First-principles data

[DFT-r2SCAN] Ag2FePd8 in C2/m, no. 12: energy above hull = 17 meV/atom, cohesive energy = 4.02 eV/atom, states at Fermi level = 0.63 per eV per atom, unenhanced Sommerfeld coefficient = 16.4 mJ/(mol K²), density = 11.2 g/cm³
[DFT-r2SCAN] Al3AuV4 in Immm, no. 71: cohesive energy = 4.35 eV/atom, states at Fermi level = 0.57 per eV per atom, unenhanced Sommerfeld coefficient = 10.72 mJ/(mol K²), density = 6.89 g/cm³, formation energy with spin-orbit coupling = -0.253 eV/atom